First-principles data

Compound  Symmetry  Theory  Remark  Mean high-frequency relative permittivity  Mean long-wavelength refractive index
LiIrSe₂  P3̄m1  LDA  doubtful  17.51  4.185